First-principles data

Pb(111) [Fm$\bar{3}$m] deposited on Ru(0001) [P6$_3$/mmc] by r²SCAN+rVV10 → W$_{sep}$ 2.57 J m-2, shortest interfacial contact distance 2.71 Å, junction contact potential -1.44 eV
ZnSiAs$_2$(100) [I$\bar{4}$2d] deposited on HfSe$_3$(001) [P2$_1$/m] by r²SCAN+rVV10 → W$_{sep}$ 0.18 J m-2, shortest interfacial contact distance 3.58 Å, interface dipole (ID) -0.01 eV
Cu$_3$Au(111)/Zr-terminated SrZrO$_3$(101) interface by r²SCAN+rVV10 (remark: this method failed a lab check: a work of adhesion's change between two substrates) → W$_{sep}$ 1.20 J m-2, min(W$_{sep}$, 2γ_metal) 1.20 J m-2, wetting angle 105 °
Nb$_2$AlC(0001) [P6$_3$/mmc] deposited on Cr$_2$O$_3$(0001) [R$\bar{3}$c] by r²SCAN+rVV10 (remark: this method failed a lab check: work of separation) → W$_{sep}$ 2.77 J m-2
CoSi$_2$(111) [Fm$\bar{3}$m] deposited on Sb$_2$Te$_3$(0001) [R$\bar{3}$m] by r²SCAN+rVV10 (remark: this method failed a lab check: work of separation) → W$_{sep}$ 0.553 J m-2
TiH$_2$(101) [I4/mmm] deposited on BaAu$_2$O$_4$(100) [I4$_1$/a] by r²SCAN+rVV10 (remark: this method failed a lab check: work of separation) → W$_{sep}$ 4.30 J m-2
YP(100) [Fm$\bar{3}$m] deposited on NdSe(100) [Fm$\bar{3}$m] by r²SCAN+rVV10 → W$_{sep}$ 0.94 J m-2, shortest interfacial contact distance 2.95 Å, junction contact potential 1.52 eV
ZrW$_2$(110) [Fd$\bar{3}$m] deposited on TbNiSb(110) [F$\bar{4}$3m] by r²SCAN+rVV10 (remark: this method failed a lab check: work of separation) → W$_{sep}$ 3.18 J m-2
PdCoO$_2$(0001) [R$\bar{3}$m] deposited on Au(111) [Fm$\bar{3}$m] by r²SCAN+rVV10 → W$_{sep}$ 3.65 J m-2, shortest interfacial contact distance 2.80 Å, junction contact potential -0.97 eV
Fm-3m YP(100) on Fm-3m CeO2(110) by r²SCAN+rVV10 (remark: this method failed a lab check: work of separation) → W$_{sep}$ 0.97 J m-2
P63/mmc Ti(10-10) on Fm-3m PbS(100) by r²SCAN+rVV10 (remark: this method failed a lab check: work of separation) → W$_{sep}$ 2.99 J m-2
NiAl(111) [Pm$\bar{3}$m] deposited on Bi$_4$Ge$_3$O$_{12}$(110) [I$\bar{4}$3d] by r²SCAN+rVV10 (remark: this method failed a lab check: work of separation) → W$_{sep}$ 2.40 J m-2